PBEsol gives CsPRbSbZn2 (P3m1) (1 + 1 superlattice) a formation energy of -0.33 eV per atom. r2SCAN predicts that Al2SSeTe (P1) (P1 order with 52% unlike pairs) has a formation energy of -0.90 eV per atom. PBEsol predicts that B4Tb (P4/mbm) has a formation energy of -0.63 eV per atom. r2SCAN predicts that PdSe6Br2 (P-1) (remark: doubtful: it includes the strain energy of another functional's geometry) has a formation energy of -0.22 eV per atom. r2SCAN predicts that Bi2Ca6Si (P21/c) has a formation energy of -0.67 eV per atom. r2SCAN+rVV10 gives H2MgMoN4W (P3m1) a formation energy of -0.82 eV per atom. r2SCAN+U gives O24P6V4Zn (P-1) a formation energy of -2.41 eV per atom. PBEsol predicts that AlGa4P4Sb (Imm2) has a formation energy of -0.33 eV per atom.